Calculations on OsPbF6 (R-3m) with DFT-LDA yield a spin polarisation in the vicinity of the Fermi level of -99.97 % and a largest local spin magnetic moment μ_spin of 1.531 μ_B.
With r²SCAN, we obtain for the (10-10) surface of CoAl5 (P-3m1) (7.3 Å film) (remark: doubtful) a spin polarisation in the vicinity of the Fermi level of -3.38 %.
Calculations on Mn substituting for V in B2 VRu (Pm-3m) (25% Mn) with r2SCAN+rVV10 yield a spin polarisation in the vicinity of the Fermi level of 49.53 %, a total spin magnetic moment of the cell of 5.242 μ_B and a largest local spin magnetic moment μ_spin of 3.612 μ_B.
Calculations on ZrTaCo4 (F-43m) with WC yield a spin polarisation in the vicinity of the Fermi level of -12.89 % and a largest local spin magnetic moment μ_spin of 0.352 μ_B.